Computed values

Q: What does r²SCAN give for a pair made of a fluorine substitutional on oxygen and a nitrogen substitutional on oxygen (FO–NO) in zirconium orthosilicate (I41/amd, #141)?
A: The lowest energy found relative to the nearest pair (charge 0, 3.38 Å apart) is 0.36 eV, the lowest energy found relative to the nearest pair (charge 0, 4.06 Å apart) is 0.21 eV, the lowest energy found relative to the nearest pair (charge 0, 4.16 Å apart) is 0.38 eV, the lowest energy found relative to the nearest pair (charge 0, 4.21 Å apart) is 0.17 eV, the lowest energy found relative to the nearest pair (charge 0, 4.55 Å apart) is 0.37 eV and the lowest energy found relative to the nearest pair (charge 0, 4.92 Å apart) is 0.34 eV.

Q: What does r²SCAN give for a pair made of a scandium substitutional on aluminum and a titanium substitutional on aluminum (ScAl–TiAl) in wurtzite aluminium nitride?
A: The lowest energy found relative to the nearest pair (charge +1, 4.37 Å apart) is 0.07 eV.

Q: What does r²SCAN give for a pair made of a fluorine substitutional on oxygen and a tungsten substitutional on hafnium (FO–WHf) in ordered Hf0.5Zr0.5O2 (Pc, #7) (atomically ordered alloy)?
A: The lowest energy found relative to the nearest pair (charge +3, 3.55 Å apart) is -0.18 eV, the lowest energy found relative to the nearest pair (charge +3, 3.74 Å apart) is -0.15 eV, the lowest energy found relative to the nearest pair (charge +3, 4.45 Å apart) is -0.14 eV, the lowest energy found relative to the nearest pair (charge +3, 4.74 Å apart) is -0.19 eV, the lowest energy found relative to the nearest pair (charge +3, 4.77 Å apart) is -0.23 eV and the lowest energy found relative to the nearest pair (charge +3, 4.81 Å apart) is -0.21 eV.

Q: What does r²SCAN give for a pair made of a carbon substitutional on oxygen and a strontium substitutional on hafnium (CO–SrHf) in monoclinic hafnium dioxide?
A: The lowest energy found relative to the nearest pair (charge -4, 4.6 Å apart) is -0.90 eV and the lowest energy found relative to the nearest pair (charge -4, 4.92 Å apart) is -1.10 eV.

Task: estimate the r²SCAN result for a pair made of a carbon substitutional on phosphorus and a cadmium substitutional on indium (CP–CdIn) in zinc blende indium(III) phosphide (F-43m, #216) (remark: C_P–Cd_In can rearrange into a lower defect).
Answer: lowest energy found relative to the nearest pair (charge -2, 4.9 Å apart) -0.24 eV

Task: estimate the r²SCAN result for a pair made of a cadmium substitutional on gallium and a sulfur substitutional on phosphorus (CdGa–SP) in 3C-gallium(III) phosphide.
Answer: lowest energy found relative to the nearest pair (charge 0, 4.52 Å apart) 0.45 eV

Q: What does r²SCAN give for a pair made of a fluorine substitutional on oxygen and a lithium substitutional on gallium (FO–LiGa) in monoclinic gallia?
A: The lowest energy found relative to the nearest pair (charge -1, 3.3 Å apart) is 1.06 eV, the lowest energy found relative to the nearest pair (charge -1, 3.55 Å apart) is 1.09 eV, the lowest energy found relative to the nearest pair (charge -1, 4.29 Å apart) is 0.96 eV and the lowest energy found relative to the nearest pair (charge -1, 4.49 Å apart) is 1.11 eV.